Simulation summary

| Crystal | Space group | Method | Formation energy relative to the convex hull [meV per atom] | N(E_F) [per eV per atom] | Bare electronic specific heat coefficient γ [mJ/(mol K²)] | Mass per unit volume [g/cm^3] | N(E_F) including spin-orbit coupling [per eV per atom] |
|---|---|---|---|---|---|---|---|
| LiPu4F10 | P-1, No. 2 | r2SCAN+U | 109 | 0.75 | 26.4 | 8.19 | 0.86 |